[MACE-MPA-0 (machine-learned potential)] Ag2In (space group C2/m): unit cell volume = 239.0 Å³, number of formula units Z = 4, volume per atom = 19.91 Å³
[SevenNet-0 (machine-learned potential)] Fe3Ru (space group P63/mmc): unit cell volume = 94.69 Å³, number of atoms in the cell = 8
[r2SCAN+rVV10] orthorhombic GeS (space group Pnma, no. 62): unit cell volume = 168.3 Å³, number of atoms in the cell = 8
[PET-OMat-S (machine-learned potential)] Nb₅As₆ (space group P6₃/mcm, no. 193): unit cell volume (Z = 2) = 419.2 Å³
[MACE-MPA-0 (machine-learned potential)] IrV₃O₈ (space group C2/m, no. 12): unit cell volume (Z = 2) = 253.6 Å³, volume per atom = 10.57 Å³
[PBE] Li₂SbNbS₆ (space group R-3, no. 148): unit cell volume (hexagonal axes) = 619.9 Å³, number of atoms in the cell = 30
[r²SCAN] SrCu₅As₃ (space group Cmcm, no. 63): unit cell volume = 599.0 Å³, number of formula units Z = 4
[PET-OMat-S+D3(BJ) (machine-learned potential)] marcasite-type FeSe₂ (space group Pnnm, no. 58): unit cell volume (6 atoms) = 96.28 Å³, volume per atom = 16.05 Å³
[r²SCAN] CaMg₂Se₃ (space group P-3m1, no. 164): unit cell volume = 133.5 Å³, number of atoms in the cell = 6
[MACE-MPA-0 (machine-learned potential)] RbGaH4 (space group F-43m): unit cell volume = 443.8 Å³, number of formula units Z = 4
[r²SCAN] CsRb₂Au₃P₂ (space group R-3m, no. 166): unit cell volume (hexagonal axes) = 721.3 Å³, number of formula units Z = 3
[r2SCAN+rVV10] Ag₃AuTe₂ (space group P2₁, no. 4): unit cell volume = 277.6 Å³, number of formula units Z = 2
[r2SCAN+rVV10] TlSr₂BiS₄ (space group P2₁/m, no. 11): unit cell volume (16 atoms) = 432.0 Å³, volume per atom = 27.00 Å³
[r²SCAN] LiIrIn₂ (space group Fm-3m, no. 225): unit cell volume = 272.9 Å³, number of formula units Z = 4
[HSE06] VGe₂ (space group I4/mmm, no. 139): unit cell volume (6 atoms) = 85.52 Å³
[HSE06] Ti₂W₄CN₅ (space group P3m1, no. 156): unit cell volume (12 atoms) = 119.4 Å³, volume per atom = 9.949 Å³
[r²SCAN] CsNbWO₆ (space group Imma, no. 74): unit cell volume (Z = 4) = 562.3 Å³, volume per atom = 15.62 Å³
[PBE] Al₃PAs₂ (space group P3m1, no. 156): unit cell volume (Z = 1) = 135.7 Å³
[r2SCAN+rVV10] Hg₂TeF₅ (space group Cm, no. 8): unit cell volume = 293.3 Å³, number of atoms in the cell = 16, volume per atom = 18.33 Å³
[SevenNet-0 (machine-learned potential)] SrAl2PtPb (space group Fmm2): unit cell volume (Z = 4) = 477.4 Å³
[r2SCAN+D3(BJ)] MgAl2Se4 (space group R-3m): unit cell volume (hexagonal axes, Z = 3) = 498.7 Å³
[MACE-MPA-0 (machine-learned potential)] Fe₆CoPtNi₂ (space group P4mm, no. 99): unit cell volume (Z = 1) = 122.4 Å³, volume per atom = 12.24 Å³
[r²SCAN] PbBeSi₂O₆ (space group C2/c, no. 15): unit cell volume = 501.6 Å³, number of formula units Z = 4
[revPBE] LiAg₃ (space group Cmmm, no. 65) (remark: doubtful: it relaxed to a cell whose proportions differ from the given one's by over 8%): unit cell volume = 144.4 Å³, number of formula units Z = 2, volume per atom = 18.04 Å³